First-principles data

ordered Mg0.5Hg0.5O (space group #166), under 4 GPa
functional: GW (G0W0@PBE)
computed lowest direct band-gap energy E_dir: 3.354 eV

61.7SiO2-13Al2O3-10.5La2O3-14.8SrO glass (mol%)
functional: r²SCAN+rVV10
remark: a learned potential made the glass
optical dielectric constant: 2.79
static dielectric constant ε0: 9.11

Tl3NdBi2S6 (space group #12)
functional: r²SCAN+rVV10
effective mass mn* for electrons 7° away from [10−1]: 0.16 m0
effective mass of electrons along the crystallographic b axis: 0.35 m0
effective mass mn* for electrons 12° away from [101]: 0.37 m0

CsRb2CdH5 (space group #140), Cr on the Cd site (Cr_Cd)
functional: HSE06
remark: further charges may be stable
ε(0/+1) − Ev: 0.36 eV
Ec − ε(0/+1): 3.42 eV
ε(-1/0) − Ev: 2.59 eV
Ec − ε(-1/0): 1.19 eV

CaYAu4Zn2 (space group #123)
functional: r2SCAN
mean Ca Bader volume: 12.0 Å3
mean Y Bader volume: 13.8 Å3
mean Au Bader volume: 25.0 Å3
mean Zn Bader volume: 15.2 Å3

Mg12CuIn3 (space group #123)
functional: r2SCAN
mean atomic volume: 21 Å^3/atom

LaYGa6 (space group #123)
functional: r2SCAN
average Bader charge of La: 1.22 e
average Bader charge of Y: 1.49 e
average Bader charge of Ga: -0.45 e

MnCrGeF6 (space group #9)
functional: r²SCAN+U
Ge 4p orbital occupancy per atom: 0.9
germanium 4p band centre (filled states only, valence band top at zero): -4.93 eV
F 2p orbital occupancy per atom: 5.7
fluorine 2p band centre (filled states only, valence band top at zero): -5.37 eV

CuPd2Te4 (space group #12)
functional: r2SCAN
bulk elastic modulus: 71 GPa

Hf3ZrCN3 (space group #47)
functional: SCAN+rVV10
remark: doubtful: it includes the strain energy of another functional's geometry
ΔHf: -1.8 eV/atom

Mn2Os3Si (space group #139)
functional: r2SCAN
remark: the magnetic order is undecided
net magnetization: 1.0 μ_B/atom

V2Se (space group #129)
functional: PBEsol+DMFT at 600 K with a fixed double counting, paramagnetic
Eg (DMFT, paramagnetic): 0.0 eV
DMFT mass renormalization: 1.31
linear specific-heat coefficient γ (DMFT, per f.u.): 8.6 mJ/(mol K²)
DMFT local moment μ_loc (instantaneous): 1.913 μB
DMFT local moment m_loc on long timescales: 0.30 μB

non-crystalline Fe40Ni39Hf11B10
functional: r2SCAN
remark: a learned potential made the glass; this method failed its lab check
lattice thermal conductivity at room temperature: 0.66 W/m-K

rutile SnO2 (space group #136)
functional: r²SCAN+rVV10
density: 6.95 g/cm³
energy above the convex hull of competing phases: -548 meV atom⁻¹
energy of cohesion: 5.01 eV/atom
experiment: density = 6.95 g/cm³ (cassiterite, single crystal), cohesive energy = 4.7372 eV per atom (tetragonal, 0 K)

ordered Hf0.75Ti0.25O2 (space group #2)
functional: r2SCAN
ΔHf: -3.7 eV/atom

Am(BH4)2 (space group #43)
functional: r2SCAN
minimum B–H interatomic distance: 1.22 angstrom
minimum Am–H interatomic distance: 2.43 angstrom

SrSc2Ga4 (space group #71)
functional: r2SCAN
44 component of the elastic stiffness tensor in Voigt notation: 57.7 GPa
55 component of the elastic stiffness tensor in Voigt notation: 33.1 GPa
66 component of the elastic stiffness tensor in Voigt notation: 53.9 GPa

Al4CO4 (space group #36)
functional: r2SCAN
ε∞ (r2SCAN): 3.14

YNiGa6 (space group P4/mmm)
functional: r2SCAN
ΔHf: -0.4 eV/atom

Fd-3m ZnGa2O4(100) on F-43m InP(100), fit 2
functional: r²SCAN+rVV10 with HSE06 band edges
barrier height for holes going from ZnGa2O4 to InP: -2.48 eV
barrier height for electrons going from InP to ZnGa2O4: 0.560 eV

beta-LiAsSe2, Sn on the As site (Sn_As), Δμ at the growth limit of lowest defect ΔHf
functional: r²SCAN with HSE06 band edges
defect formation energy at the valence band maximum (q = 0): 0.78 eV
defect formation energy at the valence band maximum (q = -1): 1.48 eV

ZrRhPtCu (space group #47)
functional: r2SCAN
σ_abs/V for a small spherical nanoparticle in water at λ = 400–700 nm: 7.0 μm²/μm³
σ_abs/V for a small spherical nanoparticle in water at λ = 700–1350 nm: 1.8 μm²/μm³

InCl3 (space group C2/m), at 600 K
functional: r²SCAN+rVV10
median free path ℓ of the phonons that carry heat: 10 nm
v_median of heat-carrying phonons: 1.8 km s⁻¹
median τph (heat carriers): 5.2 ps

SrMg14FeO16 (space group #47)
functional: r²SCAN+U
average Bader charge of Sr: 1.47 e
average Bader charge of Mg: 1.74 e
average Bader charge of Fe: 1.38 e
average Bader charge of O: -1.70 e

MgCoRhSn (space group #216)
functional: r2SCAN
N_3d(EF) of Co in states/(eV·Co atom): 0.29
N_4d(EF) of Rh in states/(eV·Rh atom): 0.29
N_5s(EF) of Sn in states/(eV·Sn atom): 0.027
N_5p(EF) of Sn in states/(eV·Sn atom): 0.24

Pd9CuSn2 (space group P4/mmm)
functional: r2SCAN
CIELAB lightness: 83
a* coordinate in CIELAB color space: 2
b*: 3
C* (CIELAB color): 4

MgV2O6 (space group #12)
functional: r2SCAN
E above hull: 19 meV atom⁻¹
energy of cohesion: 5.78 eV/atom
density: 3.17 g/cm³

Ta2Nb9 (space group #12)
functional: r2SCAN
worst-axis ρ0λ: 5.68 ×10⁻¹⁶ Ω m²

Mn3Ta2O8 (space group #88)
functional: r²SCAN+U
E above hull: 24 meV atom⁻¹
density: 6.96 g/cm³
heat of formation with spin-orbit effects included: -2.682 eV/atom

RbKUF6 (space group P-31c)
functional: r²SCAN+U
net magnetization: 0.2 μ_B/atom

Ra(BF4)Cl (space group Pmn21)
functional: r2SCAN
B 2p orbital occupancy per atom: 0.8
boron 2p band centre (filled states only, valence band top at zero): -6.66 eV
Cl 3p orbital occupancy per atom: 5.8
chlorine 3p band centre (filled states only, valence band top at zero): -0.81 eV
F 2p orbital occupancy per atom: 5.6
fluorine 2p band centre (filled states only, valence band top at zero): -4.48 eV

Zr4Rh7Ga6 (space group Im-3m)
functional: r2SCAN
plasma frequency ωp: 3.03 eV
rms electron group velocity at EF: 2.57 ×10⁵ m/s
electrical resistivity times electron MFP: 14.7 ×10⁻¹⁶ Ω m²